Simulation summary

- hcp Re (P63/mmc), dilute Mn solute: r²SCAN (remark: it replaces Re) ΔH$_{sol}$ (elemental solute reference) 0.42 eV, solution enthalpy at the solid solubility limit 0.47 eV, volume change of the host lattice -1.5 Å³ per solute atom, impurity magnetic moment 3.0 Bohr magnetons
- D023-ZrGa$_{3}$, dilute Cu solute: r²SCAN (remark: it replaces Ga; with a chemical potential of -0.16 eV for the replaced atom) ΔH$_{sol}$ (elemental solute reference) -0.23 eV
- bct In, dilute Nb solute: r²SCAN (remark: it replaces In) ΔH$_{sol}$ (elemental solute reference) 1.02 eV, solution enthalpy at the solid solubility limit 1.49 eV, volume change of the host lattice -21.3 Å³ per solute atom, impurity magnetic moment 1.1 Bohr magnetons
- L10-ordered MnGa, dilute Sn solute: r²SCAN (remark: it replaces Ga; with a chemical potential of -0.36 eV for the replaced atom) ΔH$_{sol}$ (elemental solute reference) 0.48 eV